We ran r²SCAN on SrMgF4 (Cmc21) and found that its conventional cell volume (Z = 4) is 318.5 Å³.

When BiSF (Pnma) is calculated with PET-MAD-S 1.6+D3(BJ) (machine-learned potential), the conventional cell volume is 224.7 Å³, the number of formula units Z is 4 and the volume per atom is 18.72 Å³.

We ran SevenNet-l3i5 (machine-learned potential) on layered perovskite Sr2RuO4 (I4/mmm) and found that its conventional cell volume is 197.2 Å³ and its number of formula units Z is 2.

We ran r²SCAN on scheelite GdVO4 and found that its conventional cell volume (24 atoms) is 292.6 Å³.

We ran r²SCAN+rVV10 on C12H14CoN4O4S2 (P-1) and found that its conventional cell volume (74 atoms) is 785.1 Å³ and its volume per atom is 10.61 Å³.

We ran SG4 on Ag6PO5Br (F-43m) and found that its conventional cell volume is 832.1 Å³, its number of atoms in the cell is 52 and its volume per atom is 16.00 Å³.

When LiZnGe (F-43m) is calculated with r²SCAN, the conventional cell volume (Z = 4) is 206.4 Å³.

When Ti2VRh9 (P-3m1) is calculated with PBEsol, the conventional cell volume is 162.6 Å³ and the number of formula units Z is 1.

We ran r²SCAN on BiCuOSe (P4/nmm) and found that its conventional cell volume (Z = 2) is 138.6 Å³.

We ran PBE on Rb2KScH6 (Fm-3m) and found that its conventional cell volume is 770.3 Å³ and its number of formula units Z is 4.

We ran r²SCAN on Ag2AuSn4 (C2/m) and found that its conventional cell volume is 328.2 Å³, its number of atoms in the cell is 14 and its volume per atom is 23.44 Å³.

We ran r²SCAN on GeSiO4 (C2221) and found that its conventional cell volume (24 atoms) is 344.0 Å³.

When TaRh2 (C2/m) is calculated with PBEsol, the conventional cell volume (Z = 4) is 177.4 Å³ and the volume per atom is 14.79 Å³.

When SiSn (Amm2) is calculated with GFN1-xTB (tight binding) (remark: doubtful: it relaxed to a cell whose proportions differ from the given one's by over 8%), the conventional cell volume is 302.2 Å³, the number of formula units Z is 8 and the volume per atom is 18.89 Å³.

We ran r²SCAN on La6CdIn (Fm-3m) and found that its conventional cell volume (Z = 4) is 1044 Å³.

When BeAlCrO4 (P4122) is calculated with r²SCAN, the conventional cell volume is 237.2 Å³ and the number of formula units Z is 4.